Simulation summary

We ran r2SCAN on F on O's site next to Mg on Si's site in α-quartz SiO2 (space group P3221) (remark: the host may rearrange around F_O–Mg_Si(+1)) and found that its charge-state transition level (+/0) referenced to the VBM is 0.16 eV. We ran HSE06 on a Tm(Ca) center in anti-K2NiF4-type Ca4Bi2O (4c lattice site at (0, 0.5, 0) in reduced coordinates) (remark: 4f levels left out) and found that its charge-state transition level (+/0) referenced to the VBM is 1.43 eV and its charge-state transition level (+/0) under the CBM is 0.00 eV. When a H(i) center in Ba2CaPd3O6 (space group #69) is calculated with HSE06 (remark: further charges may be stable), the charge-state transition level (+/0) referenced to the VBM is 1.75 eV and the charge-state transition level (+/0) under the CBM is 1.31 eV. We ran r2SCAN+rVV10 with HSE06 band edges on a N(Te) center in Cd2ZnTe2Se (space group #36) and found that its charge-state transition level (0/−) referenced to the VBM is 0.06 eV and its charge-state transition level (0/−) under the CBM is 1.69 eV. When a V(H) center in klebelsbergite (Sb4O4(SO4)(OH)2) (on the 4a site, fractional coordinates 0.14, -0.02, 0.11) is calculated with r2SCAN with HSE06 band edges (remark: further charges may be stable), the charge-state transition level (+/−) referenced to the VBM is 1.25 eV and the charge-state transition level (+/−) under the CBM is 3.40 eV. When the H(i)–Ga(Al) center in alpha-Al2O3 (space group #167) is calculated with PBE0 (remark: some electrons of Ga_Al–H_i(-2) may be the host's own), the charge-state transition level (−/2−) referenced to the VBM is 8.24 eV. We ran DD-RSH-CAM on a V(As) center in Mg2SnSiAs4 (space group #82) (remark: further charges may be stable) and found that its charge-state transition level (3+/+) referenced to the VBM is 0.08 eV, its charge-state transition level (3+/+) under the CBM is 1.99 eV, its charge-state transition level (+/0) referenced to the VBM is 0.97 eV, its charge-state transition level (+/0) under the CBM is 1.10 eV, its charge-state transition level (0/−) referenced to the VBM is 1.24 eV and its charge-state transition level (0/−) under the CBM is 0.83 eV. When an Al(P) center in Sr3Al2P4 (space group #15) (8f site at (0.12, 0.32, 0.02)) is calculated with r2SCAN with HSE06 band edges, the charge-state transition level (+/0) referenced to the VBM is 0.60 eV, the charge-state transition level (+/0) under the CBM is 1.38 eV, the charge-state transition level (0/−) referenced to the VBM is 1.08 eV, the charge-state transition level (0/−) under the CBM is 0.90 eV, the charge-state transition level (−/2−) referenced to the VBM is 1.77 eV and the charge-state transition level (−/2−) under the CBM is 0.20 eV.